First-principles data

Crystal & Space group & Method & Result \\
\hline
Cs$_2$AuBr$_4$ & I4/mmm & GGA-PBEsol & cell volume V (14 atoms) 509.4 Å³ \\
ZnInGaO$_4$ & R3m & r2SCAN meta-GGA & cell volume V (hexagonal axes, Z = 3) 244.4 Å³; volume per atom 11.64 Å³ \\
HfNi$_5$ & P6/mmm & GGA-PBE & cell volume V (6 atoms) 76.62 Å³ \\
Au2Ge & Fm-3m & GGA-PBEsol & cell volume V 228.7 Å³; number of atoms in the cell 12; volume per atom 19.06 Å³ \\
NiGeO$_3$ & R-3 & r2SCAN+U & cell volume V (hexagonal axes) 288.9 Å³; number of formula units Z 6 \\
TaNb$_3$Pt$_4$Si$_4$ & Pm & GGA-PBEsol & cell volume V 179.9 Å³; number of atoms in the cell 12 \\
KRbAg$_2$O$_4$ & Amm2 & r2SCAN meta-GGA & cell volume V 319.7 Å³; number of formula units Z 2 \\
CrZn$_5$ & Cmmm & r2SCAN meta-GGA & cell volume V 170.0 Å³; number of atoms in the cell 12 \\